Computed values

r2SCAN+rVV10 run on CsRbSrI4 [I4mm] finished: principal EFG component V_zz at the Cs site = -3.37 ×10²¹ V/m², Cs quadrupolar asymmetry parameter η_Q = 0.00, magnitude of C_Q(Cs) = 0.280 MHz, highest ν_NQR(Cs) = 0.060 MHz, principal EFG component V_zz at the Rb site = -1.67 ×10²¹ V/m², Rb quadrupolar asymmetry parameter η_Q = 0.00